crystal; method; remark; result
Fd-3m Ge(100) on F-43m HoNiSb(100); r2SCAN+rVV10; -; "work of separation 1.82 J/m²; shortest distance across 2.22 Å; interface dipole 0.73 eV"
Fm-3m Pd(111) on R-3m Ba3P2O8(0001), lattice match 2; r2SCAN+rVV10; this method failed a lab check: work of separation; work of separation 0.553 J/m²